First-principles data

1. As$_{3}$K$_{2}$ (Fmmm): r2SCAN+rVV10 volume 30.8 Å³/atom